DFT results

Mn1 Nb2 Ta2 (space group I4/mmm) by DFT (r2SCAN) -> distance between the nearest tantalum and manganese atoms 2.69 angstrom, Nb–Nb nearest-neighbor distance 2.79 angstrom
monoclinic ZrO2, vacancy–Nb defect pair (V(Zr)–Nb(Zr)) by hybrid DFT (HSE06) (remark: the host may rearrange around Nb_Zr–v_Zr(0); the host may rearrange around v_Zr(0); v_Zr can rearrange into a lower defect) -> binding energy Eb (neutral defects, positive means attraction) 2.40 eV
ordered Ge0.5Si0.5 (space group I-4m2) by DFT (r2SCAN) -> bulk modulus K 84 GPa
(100) Cr2 Mn1 V1 surface (space group I4/mmm), thickness t = 6.0 Å by DFT (PBEsol) (remark: doubtful) -> surface energy σ 3.5 J/m²